Simulation summary

Calculations on corundum-type Mg4Ta2O9 with r2SCAN, quasi-harmonic to first order, at constant pressure, with the electrons' part, if any yield a CP (r²SCAN, T = 300 K) of 280 J/(mol K).

Calculations on Pr4CoNi [#26] with r2SCAN, quasi-harmonic to first order, at constant pressure, with the electrons' part, if any yield a CP (r²SCAN, T = 300 K) of 152.4 J/(mol K).

With r2SCAN, quasi-harmonic to first order, at constant pressure, with the electrons' part, if any, we obtain for CuZn2ScO4 [#164] a CP (r²SCAN, T = 300 K) of 158.4 J/(mol K).

Calculations on Mn2NiBe [P4/nmm] with r2SCAN, quasi-harmonic to first order, at constant pressure, with the electrons' part, if any yield a CP (r²SCAN, T = 300 K) of 90.0 J/(mol K).

With r2SCAN, quasi-harmonic to first order, at constant pressure, with the electrons' part, if any, we obtain for Sc7HfIr16Al8 [#225] a CP (r²SCAN, T = 300 K) of 742 J/(mol K).

With r2SCAN, quasi-harmonic to first order, at constant pressure, with the electrons' part, if any, we obtain for ordered GaSb0.25As0.75 [#215] a CP (r²SCAN, T = 300 K) of 47.0 J/(mol K).

Calculations on TiNb2Co2NiSi3 [#62] with r2SCAN, quasi-harmonic to first order, at constant pressure, with the electrons' part, if any yield a CP (r²SCAN, T = 300 K) of 198.0 J/(mol K).

Calculations on wurtzite AlSb with r2SCAN+rVV10, quasi-harmonic to first order, at constant pressure, with the electrons' part, if any yield a CP (r²SCAN, T = 300 K) of 45.6 J/(mol K). Experiment gives AlSb (F-43m) a heat capacity of 48.4 J/(mol K) (273 K).